Crystal	Symmetry	Method	Result
lithium thallium zirconium chloride LiTlZrCl6	P-31c	r²SCAN+rVV10	V_zz(Li) -0.008 ×10²¹ V/m²; lithium electric field gradient (EFG) asymmetry parameter 0.00; unsigned quadrupole coupling constant (QCC) of Li 0.0081 MHz; highest ν_NQR(Li) 0.0041 MHz; V_zz(Tl) -3.36 ×10²¹ V/m²; thallium electric field gradient (EFG) asymmetry parameter 0.00
Pu2N2Te	I4/mmm	r2SCAN	V_zz(N) -0.80 ×10²¹ V/m²; nitrogen electric field gradient (EFG) asymmetry parameter 0.38; unsigned quadrupole coupling constant (QCC) of N 0.397 MHz; highest ν_NQR(N) 0.336 MHz; V_zz(Te) -3.23 ×10²¹ V/m²; tellurium electric field gradient (EFG) asymmetry parameter 0.33